{"formula": "Be₄BO₈P", "sg": "I4̄", "xc": "r²SCAN", "calculated density [g cm⁻³]": 3.25, "decomposition energy ΔE_d (compound minus competing phases) [meV per atom]": 113, "cohesive energy E_c [eV per atom]": 6.06}
{"formula": "molybdic anhydride", "sg": "P1̄", "experiment": "MoO3 (orthorhombic, Pnma): density 4.692 g/cm³, cohesive energy 2136 kJ/mol (atomization energy at 0 K)", "xc": "r2SCAN+rVV10", "calculated density [g cm⁻³]": 4.51, "decomposition energy ΔE_d (compound minus competing phases) [meV per atom]": 40, "cohesive energy E_c [eV per atom]": 5.69}
{"formula": "Ge₂TeSe", "sg": "P6₃mc", "xc": "r2SCAN+rVV10", "calculated density [g cm⁻³]": 5.61, "decomposition energy ΔE_d (compound minus competing phases) [meV per atom]": 14, "cohesive energy E_c [eV per atom]": 3.46}
{"formula": "GaCdBO₄", "sg": "I4̄", "xc": "r²SCAN", "calculated density [g cm⁻³]": 5.19}
{"formula": "Fe₄LiNa₃O₈", "sg": "P4₃32", "xc": "r2SCAN+U", "calculated density [g cm⁻³]": 4.36, "decomposition energy ΔE_d (compound minus competing phases) [meV per atom]": 37}
{"formula": "Hg2OF2", "sg": "C2/m", "xc": "r²SCAN", "calculated density [g cm⁻³]": 9.53, "cohesive energy E_c [eV per atom]": 2.23}
{"formula": "CaC2-type LuC2", "sg": "I4/mmm", "experiment": "density 8.728 g/cm³ (X-ray), a = 3.563, c = 5.964 Å (CaC2 type, 297 K, neutron diffraction)", "xc": "GGA-PBEsol", "calculated density [g cm⁻³]": 8.949, "avg. NN distance r_NN [Å]": 1.652, "a [Å]": 3.510, "lattice parameter c [Å]": 5.993, "average distance from the Lu site to its 10 nearest neighbors [Å]": 2.522}
{"formula": "Th₃BiSe₄Cl", "sg": "Amm2", "xc": "HSEsol", "calculated density [g cm⁻³]": 9.17}
{"formula": "cotunnite-type CaH2", "sg": "Pnma", "experiment": "density 1.9 g/cm³ (orthorhombic, calculated from unit cell), cohesive energy 2.75 eV per atom", "xc": "r²SCAN", "calculated density [g cm⁻³]": 1.98, "decomposition energy ΔE_d (compound minus competing phases) [meV per atom]": -350, "cohesive energy E_c [eV per atom]": 2.92}
{"formula": "Bi₄Nb", "sg": "P4/mcc", "xc": "r2SCAN+rVV10", "calculated density [g cm⁻³]": 10.29, "decomposition energy ΔE_d (compound minus competing phases) [meV per atom]": 8, "cohesive energy E_c [eV per atom]": 3.40, "DOS at E_F [per eV per atom]": 0.44}
{"formula": "silicon diphosphide", "sg": "P4̄2₁m", "xc": "r²SCAN", "calculated density [g cm⁻³]": 2.37, "decomposition energy ΔE_d (compound minus competing phases) [meV per atom]": 26, "cohesive energy E_c [eV per atom]": 3.94}
{"formula": "Ti₄KC₂O₃", "sg": "R3̄m", "xc": "r²SCAN", "calculated density [g cm⁻³]": 4.61, "decomposition energy ΔE_d (compound minus competing phases) [meV per atom]": 18, "cohesive energy E_c [eV per atom]": 6.38, "DOS at E_F [per eV per atom]": 0.33}
{"formula": "ZnLa₂Ge₆", "sg": "Amm2", "xc": "r²SCAN", "calculated density [g cm⁻³]": 6.50, "decomposition energy ΔE_d (compound minus competing phases) [meV per atom]": 107, "cohesive energy E_c [eV per atom]": 4.06, "DOS at E_F [per eV per atom]": 0.30}
{"formula": "Sc₂TlF₇", "sg": "Cmmm", "xc": "r2SCAN+rVV10", "calculated density [g cm⁻³]": 5.01, "decomposition energy ΔE_d (compound minus competing phases) [meV per atom]": -27, "cohesive energy E_c [eV per atom]": 5.55}
{"formula": "TaKB₂O₆", "sg": "Cm", "xc": "r²SCAN", "calculated density [g cm⁻³]": 4.07, "decomposition energy ΔE_d (compound minus competing phases) [meV per atom]": 15, "cohesive energy E_c [eV per atom]": 6.59}
{"formula": "AgSe₂", "sg": "Pnnm", "xc": "r²SCAN", "calculated density [g cm⁻³]": 6.25, "decomposition energy ΔE_d (compound minus competing phases) [meV per atom]": -22, "cohesive energy E_c [eV per atom]": 2.73, "DOS at E_F [per eV per atom]": 0.44}